Computed values

Within r²SCAN, Be1 O4 Zn3 [Pmn2₁] is found to have a lattice vibrational entropy at 50 K of 8.8 J/(mol K), a lattice vibrational entropy at 100 K of 36.0 J/(mol K), a lattice vibrational entropy at 200 K of 92.8 J/(mol K), a lattice vibrational entropy at 298 K of 144.0 J/(mol K), a lattice vibrational entropy at 600 K of 260.8 J/(mol K) and a lattice vibrational entropy at 1000 K of 357.6 J/(mol K). Within r²SCAN, In1 Pt3 Sc2 [P3̄m1] is found to have an energy above the convex hull of 8 meV/atom, an atomisation energy per atom of 5.70 eV/atom, an electronic density of states at the Fermi level N(E_F) of 0.46 per eV per atom, an unrenormalised electronic heat capacity coefficient of 6.48 mJ/(mol K²), a density ρ of 12.41 g/cm³ and an energy of formation including the spin-orbit interaction of -1.083 eV/atom. Within r²SCAN, Au1 In1 O1 Y4 [Cmcm] is found to have an energy above the convex hull of 83 meV/atom, an atomisation energy per atom of 4.94 eV/atom, an electronic density of states at the Fermi level N(E_F) of 0.29 per eV per atom, an unrenormalised electronic heat capacity coefficient of 4.83 mJ/(mol K²), a density ρ of 6.77 g/cm³ and an energy of formation including the spin-orbit interaction of -1.365 eV/atom. MgIrF6 [R-3] was studied in r²SCAN, where its lattice vibrational entropy at 50 K equals 14.4 J/(mol K), its lattice vibrational entropy at 100 K equals 48.8 J/(mol K), its lattice vibrational entropy at 200 K equals 121.6 J/(mol K), its lattice vibrational entropy at 298 K equals 181.6 J/(mol K), its lattice vibrational entropy at 600 K equals 306.4 J/(mol K) and its lattice vibrational entropy at 1000 K equals 404.8 J/(mol K).